Calculated properties

- FeTaO4 in Cmmm: r²SCAN+U volume of the conventional unit cell 134.2 Å³, number of atoms in the cell 12